Ir2TiZrLa2 (Ibam, No. 72) / r2SCAN / volume of the conventional unit cell (24 atoms): 568.1 Å³
ordered In0.5Al0.5Se (I4/mcm, No. 140) / r²SCAN+rVV10 / unit cell volume (16 atoms): 401.3 Å³
Pt2B (P63/mmc, No. 194) / PBEsol / unit-cell volume (Z = 2): 75.26 Å³ / volume per atom: 12.54 Å³
Al4InP4N (Imm2, No. 44) / GFN1-xTB (tight binding) / volume of the unit cell (20 atoms): 409.1 Å³ / volume per atom: 20.45 Å³
Cs2MgCl4 (I4/mmm) / r2SCAN / unit cell volume (Z = 2): 441.7 Å³ / volume per atom: 31.55 Å³
InAl5Rb4 (Imm2, No. 44) / MACE-MPA-0 (machine-learned potential) / volume of the unit cell: 665.6 Å³ / number of formula units Z: 2
Sn5HfO6 (P-6, No. 174) / PBEsol / volume of the unit cell: 190.2 Å³ / number of atoms in the cell: 12 / volume per atom: 15.85 Å³
wurtzite InAs (P63mc, No. 186) / PET-OMat-S (machine-learned potential) / cell volume: 118.8 Å³ / number of formula units Z: 2